Calculated properties

r2SCAN meta-GGA run on LuNiH4 (Cmcm) finished: unit cell volume = 183.8 Å³, number of formula units Z = 4
DFT (PBEsol) run on tetragonal K3Mo2OBr10 (I4/mmm) finished: unit cell volume = 967.9 Å³, number of atoms in the cell = 32, volume per atom = 30.25 Å³
SevenNet-0 (machine-learned potential) run on tetragonal hafnium vanadium oxide (HfVO4) (I41md) finished: unit cell volume = 279.2 Å³, number of formula units Z = 4
r2SCAN meta-GGA run on orthorhombic Hf4SiC2 (Cmcm) finished: unit cell volume = 431.5 Å³, number of atoms in the cell = 28
DFT (PBEsol) run on trigonal Cd3MgS3Se (P3m1) finished: unit cell volume = 199.5 Å³, number of formula units Z = 1
revPBE+D3 run on monoclinic BaTi5O11 (barium pentatitanate) (P21/c) finished: unit cell volume = 805.1 Å³, number of formula units Z = 4, volume per atom = 11.84 Å³
r2SCAN meta-GGA run on tetragonal AlVO4 (aluminium vanadate) (I41/a) finished: unit cell volume = 285.8 Å³, number of formula units Z = 4, volume per atom = 11.91 Å³
DFT (PBEsol) run on orthorhombic Cd2ZnSSe2 (Cmc21) finished: unit cell volume (24 atoms) = 597.6 Å³
DFT (PBEsol) run on hexagonal La2SnN2S2 (P-6m2) finished: unit cell volume (Z = 1) = 140.3 Å³
r2SCAN meta-GGA run on tetragonal intermetallic TiAu2 (I4/mmm) finished: unit cell volume (Z = 2) = 101.2 Å³
DFT (PBEsol) run on monoclinic yttrium tungsten oxide (YWO4) (C2/c) finished: unit cell volume = 286.1 Å³, number of formula units Z = 4
r2SCAN meta-GGA run on monoclinic intermetallic Ba2PtPd (P21/m) finished: unit cell volume = 239.9 Å³, number of formula units Z = 2
PET-MAD-S 1.6 (machine-learned potential) run on monoclinic Ag4Si2TeSe5 (Cm) finished: unit cell volume (24 atoms) = 614.3 Å³
CHGNet 0.3.0 (machine-learned potential) run on tetragonal silver thiogallate finished: unit cell volume = 352.7 Å³, number of atoms in the cell = 16
r2SCAN meta-GGA run on tetragonal intermetallic Mg5Au4Zn4 (I4/m) finished: unit cell volume = 463.8 Å³, number of atoms in the cell = 26
PET-OMAD-S (machine-learned potential) run on 15R-zinc sulphide (R3m) finished: unit cell volume (hexagonal axes) = 576.8 Å³, number of atoms in the cell = 30, volume per atom = 19.23 Å³
r2SCAN+D4 run on triclinic P4S16 (P-1) finished: unit cell volume = 526.0 Å³, number of atoms in the cell = 20, volume per atom = 26.30 Å³
r2SCAN meta-GGA run on cubic cobalt vanadium oxide (CoV2O4) (Fd-3m) finished: unit cell volume (56 atoms) = 581.3 Å³
HSE06 hybrid DFT run on tetragonal calcium zirconium nitride (CaZrN2) (I-42d) finished: unit cell volume = 267.6 Å³, number of formula units Z = 4, volume per atom = 16.73 Å³
rVV10 run on hexagonal GaN (gallium nitride) (P63/mmc) finished: unit cell volume = 63.96 Å³, number of formula units Z = 2, volume per atom = 15.99 Å³
r2SCAN+U run on CuCd3O4 (Pmma) finished: unit cell volume (16 atoms) = 197.9 Å³
DFT (PBEsol) run on orthorhombic MgZnAlO2(BO3) (Pbam) finished: unit cell volume = 326.9 Å³, number of formula units Z = 4
SevenNet-0 (machine-learned potential) run on NiAs-type manganese antimonide finished: unit cell volume = 81.10 Å³, number of atoms in the cell = 4
HISS run on HgZn2SeTe2 (C222) finished: unit cell volume = 307.2 Å³, number of atoms in the cell = 12, volume per atom = 25.60 Å³